DFT results

Y10B2Br15 (space group P-1, no. 2) | r2SCAN+rVV10 | electrons per atom (filled shells, Y 4d): 1.8 | band centre from the Fermi level (filled shells, Y 4d): -3.16 eV | electrons per atom (filled shells, B 2p): 2.7 | band centre from the Fermi level (filled shells, B 2p): -1.67 eV | electrons per atom (filled shells, Br 4p): 5.3 | band centre from the Fermi level (filled shells, Br 4p): -5.37 eV
Y5IrGe2 (space group Pnma) | r2SCAN | electrons per atom (filled shells, Ge 4p): 3.3 | band centre from the Fermi level (filled shells, Ge 4p): -1.99 eV